tetragonal SnF4(001) with a cubic C(100) overlayer | r²SCAN+rVV10 | shortest nearest-neighbour distance across the interface 2.56 Å
P-6m2 NbN(10-10) on Pnnm In4Se3(010) | r²SCAN+rVV10 | shortest nearest-neighbour distance across the interface 2.61 Å | interface dipole Δ 0.53 eV
rhombohedral B(10-11) with a TaN(11-20) [P-6m2] overlayer | r²SCAN+rVV10 | shortest nearest-neighbour distance across the interface 1.49 Å | interface dipole Δ 0.17 eV
I4/mcm Mo2B(001) on F-43m GaP(100) | r²SCAN+rVV10 | shortest nearest-neighbour distance across the interface 2.42 Å | interface dipole Δ -1.04 eV